formula & symmetry & functional & result \\
\hline
CaCu3Mn2P3 & Amm2 & DFT-r2SCAN & volume of the conventional unit cell 265.5 Å³; number of atoms in the cell 18 \\
La4NiPtSb4 & P21/m & DFT-r2SCAN & conventional cell volume 574.8 Å³; number of formula units Z 2 \\
B2 IrAl & Pm-3m & DFT-PBEsol & unit cell volume 26.73 Å³; number of atoms in the cell 2 \\
zinc aluminate & Cmcm & DFT-r2SCAN & cell volume V (28 atoms) 241.9 Å³ \\
Ce2Cs5F12 & C2/m & r²SCAN+U & unit cell volume 834.9 Å³; number of atoms in the cell 38; volume per atom 21.97 Å³ \\
MgS5SeSr5 & Cm & DFT-PBEsol & conventional cell volume 614.1 Å³; number of atoms in the cell 24; volume per atom 25.59 Å³ \\
CsNiO2 & I-42d & r²SCAN+U & unit-cell volume (Z = 4) 281.9 Å³; volume per atom 17.62 Å³ \\
zinc tin trioxide & R3c & PBE+D3(BJ) & volume of the conventional unit cell (hexagonal axes) 348.8 Å³; number of formula units Z 6 \\
ordered Hf0.5Zr0.5C & P-6m2 & DFT-r2SCAN & cell volume V (4 atoms) 60.26 Å³ \\
AcCuO6Te & P312 & DFT-r2SCAN & unit cell volume (9 atoms) 125.2 Å³; volume per atom 13.91 Å³ \\
Cd2SeTe & P-4m2 & bond-order (force field) & unit cell volume 122.5 Å³; number of formula units Z 1 \\
P2S6Sn & R3 & DFT-PBE & volume of the unit cell (hexagonal axes) 737.1 Å³; number of formula units Z 3; volume per atom 27.30 Å³ \\
Cu2Sb2Y & Cmcm & DFT-r2SCAN & unit cell volume 411.6 Å³; number of formula units Z 4 \\
LaLiNi & P-62m & PET-OMat-S (machine-learned potential) & volume of the conventional unit cell (9 atoms) 183.8 Å³ \\
Ag2BaSe4Sn & I-42m & DFT-r2SCAN & unit cell volume 453.5 Å³; number of formula units Z 2 \\
LiNO3 & R3m & DFT-r2SCAN & volume of the conventional unit cell (hexagonal axes) 164.4 Å³; number of formula units Z 3 \\
Ba3O16Pb3V4 & P1 & DFT-r2SCAN & unit cell volume (Z = 1) 403.0 Å³ \\
C2Cu3Ru3Sc2 & P-4m2 & DFT-r2SCAN & volume of the conventional unit cell (10 atoms) 129.0 Å³; volume per atom 12.90 Å³ \\
Bi4Hg2SiSn & I-4 & MACE-MPA-0 (machine-learned potential) & volume of the unit cell 609.0 Å³; number of formula units Z 2 \\
Co3Ta & R-3m & SevenNet-l3i5 (machine-learned potential) & unit-cell volume (hexagonal axes, Z = 9) 432.8 Å³; volume per atom 12.02 Å³ \\
CoMn2O4S2 & Cm & rVV10 & unit-cell volume (18 atoms) 235.4 Å³ \\
AuCuHf2 & P4mm & DFT-r2SCAN & cell volume 72.08 Å³; number of atoms in the cell 4 \\
Ba2FeN3Sr & P6_1 & DFT-r2SCAN & unit cell volume 902.6 Å³; number of formula units Z 6 \\
GeSi2TaW2 & Amm2 & DFT-PBEsol & conventional cell volume 178.6 Å³; number of atoms in the cell 12 \\